Simulation summary

antifluorite Na<sub>2</sub>O(110)/tetragonal Bi<sub>2</sub>O<sub>2</sub>Se(103) heterojunction, coincidence cell 2 by r2SCAN+rVV10 with HSE06 band edges => valence band discontinuity ΔE<sub>v</sub> (positive if higher in Na<sub>2</sub>O) -1.14 eV, conduction band discontinuity ΔE<sub>c</sub> (positive if higher in Na<sub>2</sub>O) 1.51 eV
hexagonal WSe<sub>2</sub>(0001)/hexagonal InGaO<sub>3</sub>(0001) heterojunction by r2SCAN+rVV10 with HSE06 band edges => valence band discontinuity ΔE<sub>v</sub> (positive if higher in WSe<sub>2</sub>) 2.67 eV, conduction band discontinuity ΔE<sub>c</sub> (positive if higher in WSe<sub>2</sub>) 0.79 eV
tetragonal SnF<sub>4</sub>(001)/cubic ZnSe(100) heterojunction by r2SCAN+rVV10 with HSE06 band edges => valence band discontinuity ΔE<sub>v</sub> (positive if higher in SnF<sub>4</sub>) -5.57 eV, conduction band discontinuity ΔE<sub>c</sub> (positive if higher in SnF<sub>4</sub>) -2.36 eV
orthorhombic V<sub>2</sub>MoO<sub>8</sub>(010)/cubic GaP(110) heterojunction by r2SCAN+rVV10 with HSE06 band edges => valence band discontinuity ΔE<sub>v</sub> (positive if higher in V<sub>2</sub>MoO<sub>8</sub>) -0.89 eV, conduction band discontinuity ΔE<sub>c</sub> (positive if higher in V<sub>2</sub>MoO<sub>8</sub>) -1.15 eV